With r2SCAN, quasi-harmonic to first order, at constant pressure, with the electrons' part, if any, we obtain for Na3Si3N5 in P-1, no. 2 a C_p(300 K) from r2SCAN of 185 J/(mol K).

With PBEsol+DMFT, we obtain for the (110) facet of GaCoRhNb in F-43m, no. 216 (6.4-Å-thick slab) a Sommerfeld coefficient γ of 11.732 mJ/(mol K²).

Calculations on MnLaSi3 in I4mm, no. 107 with PBEsol+DMFT yield a Sommerfeld coefficient γ of 6.795 mJ/(mol K²).

With DFT (r2SCAN), we obtain for U2CrS6 in P21/c, no. 14 an energy above the ground-state hull of 37 meV per atom, an E_coh per atom of 5.06 eV atom⁻¹, a DOS at the Fermi level of 0.39 per eV per atom, a Sommerfeld constant without mass enhancement of 8.37 mJ/(mol K²), a volumetric mass density of 6.53 g/cm³ and a ΔE_f with SOC of -1.495 eV atom⁻¹.

Calculations on amorphous Si0.52Al0.35Y0.13O1.39N0.25 with r2SCAN+rVV10 (remark: a learned potential made the glass) yield a vibrational contribution to the entropy at 300 K of 1.70 k_B per atom and a zero-point vibrational energy of 95.7 meV per atom.

With DFT (r2SCAN), we obtain for SnPtNd in P-62m, no. 189 (remark: 4f levels left out) an energy above the ground-state hull of 0.0 meV per atom, a DOS at the Fermi level of 0.29 per eV per atom, a Sommerfeld constant without mass enhancement of 2.04 mJ/(mol K²), a volumetric mass density of 11.03 g/cm³ and a ΔE_f with SOC of -1.125 eV atom⁻¹.

Calculations on W7Ti in P4/mmm, no. 123 with PBEsol+DMFT yield a Sommerfeld coefficient γ of 7.152 mJ/(mol K²).

Calculations on AmCu2La3O8 in P4mm, no. 99 with r2SCAN+U yield an energy above the ground-state hull of 27 meV per atom, a DOS at the Fermi level of 0.32 per eV per atom, a Sommerfeld constant without mass enhancement of 10.5 mJ/(mol K²), a volumetric mass density of 7.74 g/cm³ and a ΔE_f with SOC of -2.894 eV atom⁻¹.